Simulation summary

a TaC(100)/ZnSe(110) Schottky contact was studied in r2SCAN+rVV10 with HSE06 band edges (remark: this method failed a lab check: a barrier's change between two metals on one substrate), where its n-type Schottky barrier equals 0.826 eV and its p-type Schottky barrier equals 1.52 eV.